{"compound": "Nb6C", "space_group": "P-1", "method": "DFT (r2SCAN)", "D_calc [g/cm³]": 8.24, "energy relative to the most stable decomposition products [meV/atom]": 34, "E_coh [eV/atom]": 6.82, "total DOS at the Fermi energy [per eV per atom]": 0.92}
{"compound": "LiCl·H2O", "space_group": "Pmma", "method": "r2SCAN+rVV10", "D_calc [g/cm³]": 1.76, "E_coh [eV/atom]": 3.58, "measured": "LiCl(H2O) (tetragonal): density 1.78 g/cm³"}
{"compound": "melt-quenched amorphous 10HfO2·90TeO2", "method": "r2SCAN+rVV10", "remark": "a learned potential made the glass", "material density [g/cm³]": 5.85}
{"compound": "melt-quenched amorphous 54Ta2O5-35Lu2O3-11Al2O3 (mol%)", "method": "r2SCAN+rVV10", "remark": "a learned potential made the glass", "material density [g/cm³]": 8.13}